Simulation summary

At the r2SCAN+SOC level, trigonal VHfMoC3 in P-3m1, trigonal shows a unit-cell volume of 126.1 Å³, a number of atoms in the cell of 12 and a volume per atom of 10.50 Å³. According to DFT-PBEsol, Mo3CuAl2 in Amm2 has a unit-cell volume (12 atoms) of 173.3 Å³. At the rigid-ion Morse (force field) level, rutile GeO2 in P42/mnm shows a unit-cell volume (6 atoms) of 56.42 Å³. At the WC level, t-zirconia shows a unit-cell volume of 66.95 Å³, a number of formula units Z of 2 and a volume per atom of 11.16 Å³. At the SCAN level, Heusler Pd2HfAl in Fm-3m, cubic shows a unit-cell volume (Z = 4) of 255.0 Å³ and a volume per atom of 15.94 Å³. At the SCAN level, hexagonal Zn4SSe3 in P-6m2, hexagonal shows a unit-cell volume of 181.6 Å³ and a number of formula units Z of 1. At the LAK level, cubic lithium fluoride (LiF) in Fm-3m, cubic shows a unit-cell volume of 63.76 Å³ and a number of formula units Z of 4. At the vdW-DF-cx level, hexagonal LiSnN in P6_3mc, hexagonal shows a unit-cell volume of 92.82 Å³, a number of formula units Z of 2 and a volume per atom of 15.47 Å³. At the PET-MAD-S 1.6 (machine-learned potential) level, Mg2Cd4TeSSe4 in C2/m shows a unit-cell volume of 543.0 Å³ and a number of formula units Z of 2. At the SevenNet-l3i5 (machine-learned potential) level, monoclinic ordered Hg0.4Zn0.6Te in Cm, monoclinic shows a unit-cell volume (20 atoms) of 645.7 Å³. At the r2SCAN+rVV10 level, triclinic CaSiO(OH)3Cl in P1, triclinic shows a unit-cell volume of 120.4 Å³ and a number of atoms in the cell of 10. According to DFT (LDA), orthorhombic Mo3NbSe8 in Pmm2, orthorhombic has a unit-cell volume of 236.6 Å³, a number of formula units Z of 1 and a volume per atom of 19.71 Å³. At the r2SCAN+rVV10 level, orthorhombic Al5AsO9 in Cmc2_1, orthorhombic shows a unit-cell volume of 677.4 Å³ and a number of formula units Z of 4. According to rev-vdW-DF2, orthorhombic GaAsS3 in Cmc2_1, orthorhombic has a unit-cell volume (Z = 4) of 402.4 Å³. At the DFT-r2SCAN level, WMo3N2 in Pmm2 shows a unit-cell volume of 144.2 Å³ and a number of formula units Z of 2. According to EAM (force field), tetragonal Mo4Zr in I4/m, tetragonal has a unit-cell volume of 164.9 Å³, a number of atoms in the cell of 10 and a volume per atom of 16.49 Å³. According to PET-OMat-S (machine-learned potential), tetragonal Sn3Si in P-4m2, tetragonal has a unit-cell volume of 128.8 Å³ and a number of formula units Z of 1. According to r2SCAN+rVV10, NiAs-type CrSe in P63/mmc has a unit-cell volume of 76.00 Å³ and a number of formula units Z of 2. According to PBE0, BiCu3O2(SeO3)2Cl francisite has a unit-cell volume (Z = 2) of 452.4 Å³ and a volume per atom of 15.08 Å³. At the DFT-r2SCAN level, monoclinic Hf3O4 in P2_1, monoclinic shows a unit-cell volume (70 atoms) of 918.4 Å³. At the DFT-r2SCAN level, tetragonal Mg2Rh5GeB2 in P4/mbm, tetragonal shows a unit-cell volume of 253.4 Å³ and a number of atoms in the cell of 20. At the DFT-HSE06 level, cubic Y2CS in Fd-3m, cubic shows a unit-cell volume (Z = 16) of 1207 Å³. According to DFT-r2SCAN, hexagonal titanium orthosilicate (TiSiO4) in P6_3mc, hexagonal has a unit-cell volume of 245.5 Å³ and a number of atoms in the cell of 12. At the DFT-r2SCAN level, orthorhombic BaBe2Si2O7 in Pmn2_1, orthorhombic shows a unit-cell volume (Z = 2) of 268.1 Å³. At the PET-MAD-S 1.6 (machine-learned potential) level, orthorhombic BaLuCuSe3 in Cmcm, orthorhombic shows a unit-cell volume (Z = 4) of 602.0 Å³. According to DFT-r2SCAN, tetragonal Ti5B2Te in I4/mcm, tetragonal has a unit-cell volume (32 atoms) of 460.5 Å³ and a volume per atom of 14.39 Å³. At the r2SCAN+D3(BJ) level, monoclinic Bi3SbS2Te2Se2 in Cm, monoclinic shows a unit-cell volume of 593.8 Å³ and a number of formula units Z of 2. According to DFT-PBE, hexagonal BaAlGa in P-6m2, hexagonal has a unit-cell volume of 91.54 Å³, a number of atoms in the cell of 3 and a volume per atom of 30.51 Å³. At the r2SCAN+rVV10 level, rhombohedral Bi in R-3m shows a unit-cell volume (hexagonal axes, 6 atoms) of 213.1 Å³ and a volume per atom of 35.51 Å³. At the r2SCAN+rVV10 level, orthorhombic Hf4Ni4BiSb3 in Fmm2, orthorhombic shows a unit-cell volume (48 atoms) of 1004 Å³ and a volume per atom of 20.91 Å³. According to DFT-PBEsol, GaAl2Bi3 in Imm2 has a unit-cell volume (Z = 2) of 383.1 Å³. According to DFT (LDA), trigonal InGa3Se3S in P3m1, trigonal has a unit-cell volume of 191.0 Å³, a number of formula units Z of 1 and a volume per atom of 23.88 Å³.